Simulation summary

DFT (r2SCAN) run on Ca2Mg3Au4 in P21/c finished: ρ × λ (worst axis) = 23.6 ×10⁻¹⁶ Ω m²
DFT (r2SCAN) run on Ba2SrCu2 in P4/mbm finished: ρ × λ (worst axis) = 43.1 ×10⁻¹⁶ Ω m²